First-principles data

- double perovskite barium ferromolybdate: DFT (PBE) volume of the conventional unit cell 537.6 Å³, number of formula units Z 4
- In2NSb (space group P-4m2): PET-OMAD-S (machine-learned potential) volume of the conventional unit cell 94.50 Å³, number of atoms in the cell 4, volume per atom 23.62 Å³